DFT results

[r2SCAN] La2Y3Ru2 [C2/m]: average partial charge on lanthanum by Bader partitioning = 0.74 e, average partial charge on yttrium by Bader partitioning = 1.06 e, average partial charge on ruthenium by Bader partitioning = -2.33 e
[r2SCAN] Ba4ErRu3O12 [Cm], (11-1) surface plane, outermost layer BaO3, subsurface Ru and, on the other side, outermost layer BaO, subsurface BaO: average surface formation energy = 0.99 J m-2, half the trace of the mean surface stress tensor (tensile positive) = 0.0 N/m
[r2SCAN] Zn8TeSe7 [F-43m], (100) surface plane: specific surface energy = 0.6 J m-2
[r2SCAN+U] Rb3Co2F7 [I4/mmm]: maximum integrated spin magnetization within an atomic sphere = 2.63 μB
[r2SCAN+rVV10] GaSbS [Cmc21]: Fermi-level DOS including spin-orbit effects = 0.14 per eV per atom
[r2SCAN] Al0.5Ga1.5O3 [R-3c], random-alloy phase: alloy mixing energy E_mix = 8.1 meV atom⁻¹, ΔH_mix/[x(1 − x)] = 0.108 eV per shared site, volumetric mass density = 5.90 g cm⁻³, relative volume deviation from Vegard's law = 0.1 %
[r2SCAN+U] Cs3Cu2F7 [I4/mmm]: electron occupation of the 5p subshell per cesium atom = 5.9, centre of gravity of the occupied Cs 5p states with respect to the top of the valence band = -5.90 eV, electron occupation of the 3d subshell per copper atom = 9.1, centre of gravity of the occupied Cu 3d states with respect to the top of the valence band = -3.44 eV, electron occupation of the 2p subshell per fluorine atom = 5.8, centre of gravity of the occupied F 2p states with respect to the top of the valence band = -2.60 eV
[PBEsol] CsSbTe2 [R3m]: volume per atom = 38 Å³/atom
[r2SCAN+U+rVV10] RbBiCuBr6 [P1]: magnitude of e²qQ/h at the Bi site = 166 MHz, frequency of the uppermost Bi NQR line = 25.3 MHz, Vzz(Cu) = 13.3 ×10²¹ V/m², ηQ(Cu) = 0.88, magnitude of e²qQ/h at the Cu site = 70.7 MHz, frequency of the uppermost Cu NQR line = 39.7 MHz
[r2SCAN] chalcopyrite MgSiAs2 [I-42d], neutral Va_Mg, μ_Mg at the Mg-rich limit: energy of formation = 3.6 eV
[r2SCAN] TlNi2S2 [I4/mmm]: slope of ω(P) for the highest-energy phonon = 6.5 cm-1/GPa, Grüneisen parameter of the highest-frequency mode = 1.03, minimum phonon Gruneisen parameter with a low-frequency cutoff of 50 cm-1 = 1.03, bulk modulus = 51 GPa
[r2SCAN] wurtzstannite Cu2ZnSiSe4, P = 0.5 GPa: median optical excitation energy = 5.125 eV
[r2SCAN+rVV10] Tl2TcI4Cl2 [C2/m]: E_above_hull = 0.0 meV atom⁻¹, cohesive energy = 2.92 eV per atom, volumetric mass density = 6.09 g cm⁻³, formation energy per atom including spin-orbit coupling = -0.678 eV per atom
[r2SCAN] LiMg3Co4Mn8S16 [P-4m2]: volumetric mass density = 3.19 g cm⁻³, E_hull (compound itself excluded from the hull) = 40 meV atom⁻¹, cohesive energy = 4.12 eV per atom, density of states at the Fermi level = 0.14 per eV per atom
[r2SCAN] Zn2PN3 [Cmc21]: r2SCAN work of adhesion to Ag(111) = 0.78 J m-2
[r2SCAN] KSr2F6 [Immm]: b-axis hole mass mh,b = 1.5 m0, hole effective mass along the a axis = 15 m0, hole mass parallel to the c-axis = 46 m0